First-principles data

[DFT (r2SCAN)] scandium iridium boride Sc3Ir5B2 [P4/mbm, #127]: calculated bandgap = 0.00 eV
[SCAN] iron nickel platinum boride Fe2NiPtB4 [Pm, #6], 1/1 SL: calculated bandgap = 0.00 eV
[hybrid DFT (HSE06)] B2AsBi [P-4m2]: calculated bandgap = 0.89 eV
[DFT (r2SCAN)] hafnium zirconium oxide HfZrO4 [Pc, #7]: calculated bandgap = 4.50 eV
[hybrid DFT (HSE06)] GeO2 [I41/amd, #141]: calculated bandgap = 4.29 eV [measured: GeO2 (rutile, P42/mnm): optical gap 5.35 eV (direct-allowed transition)]
[hybrid DFT (HSE06)] GeAs2Te4 [R-3m, #166]: calculated bandgap = 0.57 eV
[r2SCAN+U+rVV10] Cr3P2O8 [C2, #5]: calculated bandgap = 1.80 eV
[DFT-PBEsol] vacancy-ordered double perovskite ZrRb2Cl6: calculated bandgap = 3.54 eV